Compound	Symmetry	Theory	Width of hyperbolic range [eV]	Mean interband ε2 from 800 to 2500 nm
Mo5NbTa2	I4/mmm, no. 139	r2SCAN	0.00	33
TaN	P-62m	r2SCAN	0.00	8.3
SrNi2Si2	Cmcm	r2SCAN	0.00	19
InAuSb	P3m1, no. 156	r²SCAN+rVV10	0.00	41
Al2Pt8Zr	Immm, no. 71	r2SCAN	0.00	36
Ba2RhPd3Ge4	P-4m2	r2SCAN	0.00	32
Al2AgMgSr	Imm2, no. 44	r2SCAN	0.00	23
Au4CaBa3	P4/mmm, no. 123	r2SCAN	0.00	13
Al3Zn4Y2	Cmce, no. 64	r2SCAN	0.00	48
TaMnFe	Imma	r2SCAN	0.00	38
PdPtAu2	R3m	r2SCAN	0.00	36
CuNi2La	R-3m, no. 166	r2SCAN	0.00	40
Sc6Pd5Sb	Cmmm	r2SCAN	0.00	31
Ni2PdGe2	Pm	r2SCAN	0.00	37
AlPdNi4As	P4/mmm, no. 123	r2SCAN	0.00	49
Ba3Si2N4	Imma, no. 74	r2SCAN	0.16	6.6